DFT results

CsK2H6N3 in Cm, #8 was studied in DFT (PBEsol), where its effective mass of electrons equals 0.41 m₀.
Within r2SCAN+rVV10, KAg2Br3 in Pmmn, #59 is found to have an effective mass of electrons of 0.32 m₀.
Within hybrid DFT (HSE06), AuInS2 in P42/m, #84 is found to have an effective mass of electrons of 1.24 m₀.
Within DFT (r2SCAN), sodium rhodanide in Pnma, #62 is found to have an effective mass of electrons of 1.50 m₀.
CdHfGeO5 in C2/c, #15 was studied in DFT (r2SCAN), where its effective mass of electrons equals 0.39 m₀.
(HBr)2(HI) in Cmc21 was studied in r2SCAN+rVV10, where its effective mass of electrons equals 0.46 m₀.
Within vdW-DF, Cs2Ag2SeTe in P4mm, #99 is found to have an effective mass of electrons of 0.18 m₀.
Within r2SCAN+rVV10, Cs2N2Te in R-3m, #166 is found to have an effective mass of electrons of 1.50 m₀.
Mg3Cd2HgSe6 in P3m1, #156 was studied in SG4, where its effective mass of electrons equals 0.09 m₀.
Within LAK, AgAuPbO2 in C2/c is found to have an effective mass of electrons of 0.45 m₀.
Within r2SCAN+rVV10, Nd3CuSnSe7 in P63, #173 is found to have an effective mass of electrons of 0.77 m₀.
SrPdO3 in P6322, #182 was studied in SG4 (remark: doubtful), where its effective mass of electrons equals 2.19 m₀.
Within DFT (r2SCAN), NaCdP in Pnma, #62 is found to have an effective mass of electrons of 0.08 m₀.
Ga4Te3Se3 in P1, #1 was studied in r2SCAN+D3(BJ)-ATM (remark: doubtful), where its effective mass of electrons equals 0.24 m₀.
C17H23Cl2N3O2Zn in P1, #1 was studied in r2SCAN+rVV10, where its effective mass of electrons equals 6.50 m₀.
Within GLLB-SC, indium(II) sulfide in Pnnm, #58 (+3% uniaxial strain along [100], other dimensions held) is found to have an effective mass of electrons of 0.70 m₀. Experimentally, unstrained InS (orthorhombic, Pnnm) has an electron mass of 0.4 m_e.
Cd2GeSe4 in I-42m, #121 was studied in r2SCAN+rVV10, where its effective mass of electrons equals 0.20 m₀.
Within DFT (PBEsol), Na2CaSnCl6 in R3, #146 is found to have an effective mass of electrons of 1.48 m₀.
Within DFT (r2SCAN), Sr2TeF2 in I4/mmm, #139 is found to have an effective mass of electrons of 1.10 m₀.
Within r2SCAN+rVV10, Cs2GeI2Br2 in I4/mmm, #139 is found to have an effective mass of electrons of 0.18 m₀.
Within DFT (r2SCAN), Lu2VAsO8 in I-4m2 is found to have an effective mass of electrons of 2.17 m₀.
Within r2SCAN+rVV10, InBr2Cl in C2, #5 is found to have an effective mass of electrons of 0.46 m₀.
Within DFT (r2SCAN), Ba3Te4O11 in P-1, #2 is found to have an effective mass of electrons of 2.80 m₀.
Ga4B3N6P in R3m, #160 was studied in DFT (r2SCAN) (remark: doubtful), where its effective mass of electrons equals 0.31 m₀.
An atomically thin sheet of FeC6Sn2N6 in P-3, #147 (1 layer) was studied in TM (remark: doubtful: the result may have an error that comes from the set-up or the analysis), where its effective mass of electrons equals 1.04 m₀.
Within DFT (r2SCAN), paraelectric LN in R-3c, #167 is found to have an effective mass of electrons of 0.65 m₀.
Within DFT (PBEsol), Cd3Be2STe4 in Cm, #8 (+1.5% shear strain between [010] and [100]) is found to have an effective mass of electrons of 0.14 m₀.
Within DFT (r2SCAN), K6OSe2 in P-3m1, #164 is found to have an effective mass of electrons of 0.34 m₀.
Within r2SCAN+U+rVV10, FeBr2Cl in Imm2, #44 is found to have an effective mass of electrons of 16.00 m₀.
C7H10O4S2 in Cc, #9 was studied in r2SCAN+rVV10, where its effective mass of electrons equals 5.80 m₀.
C13H13BrO4S in P-1, #2 was studied in r2SCAN+rVV10, where its effective mass of electrons equals 5.60 m₀.
C6H8AuN3 in C2/m, #12 was studied in r2SCAN+rVV10, where its effective mass of electrons equals 0.41 m₀.